Within r2SCAN+U+rVV10, monoclinic TiGe2F8 (space group C2/m) is found to have an electron mass 6° off the a-axis of 11 m_e, an electron effective mass along [010] of 18 m_e and an electron effective mass at 6° from the normal to the ab plane of 24 m_e.
Within r2SCAN, monoclinic RbGaCr2O8 (space group C2/m) is found to have an electron effective mass along [010] of 2.7 m_e, an electron mass 2° off the a-axis of 3.2 m_e and an electron effective mass at 2° from the normal to the ab plane of 26 m_e.
Within r2SCAN+rVV10, monoclinic SrV2O2F8 (space group C2/m) is found to have an electron effective mass along [010] of 12 m_e and an electron mass 2° off the a-axis of 12 m_e.
orthorhombic lithium manganese dioxide (LiMnO2) (space group Pmmn) was studied in r2SCAN+U, where its electron effective mass along the a axis equals 0.81 m_e, its electron m* (∥ c) equals 3.5 m_e and its electron effective mass along [010] equals 8.2 m_e.
Within r2SCAN, triclinic Ru3Al2Si3 (space group P-1) is found to have an effective mass of electrons at an angle of 6° to [1−10] of 0.27 m_e, an electron effective mass at 9° from the normal to the ab plane of 1.5 m_e and an effective mass of electrons at an angle of 20° to [110] of 3.8 m_e.
orthorhombic Ca2PtO4 (space group Pbca) was studied in r2SCAN, where its electron effective mass along [010] equals 1.4 m_e and its electron effective mass along the a axis equals 1.7 m_e.
Within r2SCAN, AmTaF7 (space group P21/m) is found to have an effective mass of electrons at an angle of 2° to [101] of 6.8 m_e, an effective mass of electrons at an angle of 20° to [10−1] of 9.5 m_e and an electron effective mass along [010] of 20 m_e.
Within r2SCAN+U, triclinic CoRhF6 (space group P-1) is found to have an effective mass of electrons at an angle of 18° to [1−11] of 3.2 m_e and an effective mass of electrons at an angle of 21° to [1−1−1] of 4.4 m_e.
Within r2SCAN, monoclinic CaZn2F6 (space group C2/m) is found to have an electron mass 9° off the a-axis of 0.54 m_e, an electron effective mass along [010] of 0.56 m_e and an electron effective mass at 9° from the normal to the ab plane of 0.60 m_e.
Within r2SCAN+rVV10, triclinic C13H22N2O2 (space group P-1) is found to have an effective mass of electrons at an angle of 14° to the crystallographic b axis of 1.4 m_e and an electron effective mass m* along a direction tilted 15° from the reciprocal axis a* of 6.6 m_e.
Within r2SCAN+rVV10, monoclinic C4H4O2 (space group P2_1) is found to have an electron mass 17° off the a-axis of 1.3 m_e, an electron effective mass along [010] of 2.1 m_e and an electron effective mass at 17° from the normal to the ab plane of 3.6 m_e.
Within r2SCAN+rVV10, tetragonal aluminium thiophosphate (AlPS4) (space group P-42c) is found to have an electron effective mass in the ab plane of 1.8 m_e and an electron m* (∥ c) of 0.83 m_e.
C20H20N4O18Tb2 (space group P-1) was studied in r2SCAN+rVV10, where its effective mass of electrons at an angle of 7° to the crystallographic b axis equals 49 m_e.
monoclinic LiAmW2O8 (space group P2/c) was studied in r2SCAN, where its electron effective mass in a direction tilted 11 degrees from the c axis equals 2.0 m_e, its electron effective mass along [010] equals 4.2 m_e and its electron effective mass m* along a direction tilted 11° from the reciprocal axis a* equals 14 m_e.
Within r2SCAN, trigonal Ba4LaTiNb3O15 (space group P3m1) is found to have an electron effective mass in the ab plane of 1.3 m_e.
Within r2SCAN, orthorhombic Li3AgS2 (space group Ibam) is found to have an electron effective mass along the a axis of 0.42 m_e, an electron m* (∥ c) of 0.44 m_e and an electron effective mass along [010] of 0.48 m_e.
Within r2SCAN+rVV10, triclinic C10H15ClCuN2O2S (space group P-1) is found to have an electron effective mass in a direction tilted 12 degrees from the c axis of 30 m_e.
CaCdSbI (space group R-3m) was studied in r2SCAN+rVV10, where its electron effective mass in the ab plane equals 0.12 m_e and its electron m* (∥ c) equals 31 m_e.
monoclinic Rb2YBiO4 (space group P2/m) was studied in r2SCAN, where its electron effective mass along [010] equals 0.42 m_e, its effective mass of electrons at an angle of 12° to [101] equals 0.89 m_e and its effective mass of electrons at an angle of 18° to [10−1] equals 4.4 m_e.
KAg2InCl6 (space group R3) was studied in r2SCAN+rVV10, where its electron effective mass in the ab plane equals 0.43 m_e and its electron m* (∥ c) equals 0.50 m_e.
ZnGaON (space group Pca21) was studied in r2SCAN, where its electron m* (∥ c) equals 0.19 m_e, its electron effective mass along the a axis equals 0.20 m_e and its electron effective mass along [010] equals 0.21 m_e.
Within r2SCAN, Ac2MgMnS5 (space group Cmc21) is found to have an electron effective mass along the a axis of 0.40 m_e, an electron m* (∥ c) of 0.45 m_e and an electron effective mass along [010] of 1.0 m_e.
Within r2SCAN, triclinic CoPaNpS4 (space group P-1) is found to have an electron effective mass in a direction tilted 6 degrees from the c axis of 2.7 m_e, an electron mass 26° off the a-axis of 4.6 m_e and an electron effective mass m* along a direction tilted 18° from the reciprocal axis b* of 27 m_e.
LiSrP (space group P63/mmc) was studied in r2SCAN, where its electron effective mass in the ab plane equals 0.38 m_e and its electron m* (∥ c) equals 1.1 m_e.